| formula | symmetry | case | method | remark | result |
|---|---|---|---|---|---|
| Sr2Zr3O8 | C2/m, no. 12 | strontium monovacancy | r2SCAN with HSE06 band edges | - | unpaired-spin count for q = +3 1; unpaired-spin count for q = +2 0.00; unpaired-spin count for q = -1 1; unpaired-spin count for q = -2 0.00 |
| La2O2Te | I4/mmm, no. 139 | oxygen monovacancy | r2SCAN with HSE06 band edges | further charges may be stable | unpaired-spin count for q = +2 0.00; unpaired-spin count for q = +1 1; unpaired-spin count for q = 0 0.00 |
| strontianite (SrCO3) | - | sodium substituting for strontium | r2SCAN with HSE06 band edges | further charges may be stable | unpaired-spin count for q = 0 1; unpaired-spin count for q = -1 0.00 |
| BaGe4O9 | P321 | Al on Ge's site, site 1a at 0 0 0 | r2SCAN with HSE06 band edges | - | unpaired-spin count for q = +1 2; unpaired-spin count for q = 0 1; unpaired-spin count for q = -1 0.00 |
| zincblende BP | - | native boron interstitial | r2SCAN with HSE06 band edges | - | unpaired-spin count for q = +2 1; unpaired-spin count for q = +1 0.00; unpaired-spin count for q = 0 1; unpaired-spin count for q = -1 0.00 |
| SrYF5 | C2/c, no. 15 | magnesium substituting for yttrium | r2SCAN with HSE06 band edges | further charges may be stable | unpaired-spin count for q = 0 1; unpaired-spin count for q = -1 0.00 |
| Zn2TiO4 | P4322, no. 95 | native titanium interstitial | r2SCAN with HSE06 band edges | further charges may be stable | unpaired-spin count for q = +4 0.00; unpaired-spin count for q = +3 1 |
| MgCuP | Pnma | O on P's site | r2SCAN with HSE06 band edges | - | unpaired-spin count for q = +1 0.00; unpaired-spin count for q = 0 1; unpaired-spin count for q = -1 0.00 |
| Cs2ZrF6 | P-3m1, no. 164 | aluminum substituting for zirconium | r2SCAN with HSE06 band edges | further charges may be stable | unpaired-spin count for q = 0 1; unpaired-spin count for q = -1 0.00 |
| HgIn4As4Se | R3m, no. 160 | manganese substituting for indium, site 3a at 0 0 0.6 | r2SCAN+rVV10 with HSE06 band edges | - | unpaired-spin count for q = 0 4; unpaired-spin count for q = -1 5 |
| ordered AgAlSe1.5S0.5 | C2, no. 5 | antisite selenium on the aluminum sublattice | r2SCAN with HSE06 band edges | - | unpaired-spin count for q = +1 0.00; unpaired-spin count for q = 0 1; unpaired-spin count for q = -1 0.00; unpaired-spin count for q = -2 1; unpaired-spin count for q = -3 0.00 |
| BiI3 | P-31m, no. 162 | chromium substituting for bismuth | r2SCAN+rVV10 with HSE06 band edges | - | unpaired-spin count for q = 0 3; unpaired-spin count for q = -1 4 |